Q: What does r2SCAN meta-GGA give for SrYO(BO3) (Amm2, #38)?
A: The total magnetic moment per formula unit is 0.00 μB.

Q: What does optB88-vdW give for Lu6CoO12 (R-3, #148) (remark: another spin order may be lower)?
A: The total spin moment per formula unit is 2.95 μB.

Q: What does DFT (PBEsol) give for CuFe (P-6m2, #187) (remark: another spin order may be lower)?
A: The net moment per formula unit is 2.33 μB.

Q: What does r2SCAN meta-GGA give for LiCa3Zn(PO4)3 (Cc, #9)?
A: The total spin moment is 0.00 μB/formula unit.

Q: What does r2SCAN meta-GGA give for Mn3PdS6 (R-3, #148)?
A: The magnetic moment is 0.00 μB per formula unit.

Task: estimate the r2SCAN+U result for Ba3Mo2O8 (C2).
Answer: net moment 0.00 μB per formula unit

Q: What does HSE06 hybrid DFT give for IrPSe (P213, #198)?
A: The net magnetic moment is 0.00 μB per formula unit.

Q: What does r2SCAN meta-GGA give for Fe3Co4Cu (Im-3m, #229)?
A: The total spin moment is 16.0 μB/formula unit.

Task: estimate the r2SCAN meta-GGA result for CoPtNi2Al2 (P4mm, #99) (remark: another spin order may be lower).
Answer: magnetic moment 1.80 μB per formula unit

Task: estimate the HSE06 hybrid DFT result for SrCu2TiS4 (P3121).
Answer: magnetic moment 0.00 μB/formula unit

Q: What does HSE06 hybrid DFT give for TbRu2P2 (I4/mmm, #139) (remark: other calculations of this phase find no net moment)?
A: The magnetic moment per formula unit is 6.16 μB.

Task: estimate the r2SCAN meta-GGA result for MoGaB (P-6m2, #187).
Answer: total magnetic moment per formula unit 0.00 μB

Q: What does r2SCAN+rVV10 give for KGaO2 (Ima2, #46)?
A: The total magnetic moment is 0.00 μB/formula unit.

Task: estimate the r2SCAN meta-GGA result for PdSi64 (P-43m).
Answer: net moment per formula unit 0.00 μB

Task: estimate the r2SCAN+U result for CsCr6O12 (I4/m, #87).
Answer: magnetic moment 13.00 μB/formula unit

Task: estimate the r2SCAN meta-GGA result for MnNi2In2 (P-3m1).
Answer: magnetic moment 0.00 μB/formula unit

Q: What does DFT (PBEsol) give for LuNi5 (P6/mmm, #191)?
A: The magnetic moment is 1.39 μB/formula unit.

Task: estimate the r2SCAN meta-GGA result for SmAgUO5 (Pbca, #61) (remark: 4f moments left out).
Answer: net moment 0.00 μB/formula unit

Q: What does LDA+SOC give for Fe5Al4Si (P4/mmm, #123)?
A: The total spin moment is 2.00 μB/formula unit.

Task: estimate the HSE06 hybrid DFT result for RbW2O6 (R3m, #160).
Answer: magnetic moment 1.00 μB/formula unit

Task: estimate the r2SCAN meta-GGA result for LaPtGaH2 (P63/mmc, #194).
Answer: magnetic moment per formula unit 0.00 μB

Task: estimate the r2SCAN meta-GGA result for Ti3GaB2 (Pmmm, #47).
Answer: total spin moment per formula unit 0.32 μB

Task: estimate the r2SCAN meta-GGA result for YAlF6 (Fm-3m, #225).
Answer: magnetic moment 0.00 μB per formula unit

Q: What does r2SCAN meta-GGA give for Sr7LaTi2V6O24 (R-3m, #166) (remark: the magnetic order is undecided)?
A: The total spin moment is 7.00 μB per formula unit.

Task: estimate the BEEF-vdW result for SrCoPdO6 (P312, #149) (remark: another spin order may be lower).
Answer: magnetic moment per formula unit 3.00 μB

Task: estimate the r2SCAN meta-GGA result for NiPdCu2 (P4/mmm, #123).
Answer: total spin moment 0.00 μB/formula unit

Q: What does r2SCAN+rVV10 give for PtBe (Pm-3m, #221)?
A: The total spin moment per formula unit is 0.00 μB.

Task: estimate the r2SCAN meta-GGA result for Gd4BiAuO4 (Cmmm, #65).
Answer: magnetic moment 0.00 μB per formula unit

Q: What does r2SCAN+rVV10 give for CdAlSbTe (R3m, #160)?
A: The net moment is 0.00 μB/formula unit.

Q: What does r2SCAN meta-GGA give for BeCdGe2As4 (I-4)?
A: The net magnetic moment is 0.00 μB per formula unit.

Q: What does r2SCAN meta-GGA give for CaFe3O6 (C2/c, #15)?
A: The net moment per formula unit is 0.00 μB.

Task: estimate the r2SCAN+rVV10 result for Ta4HgSe (Pmma, #51).
Answer: magnetic moment 0.00 μB/formula unit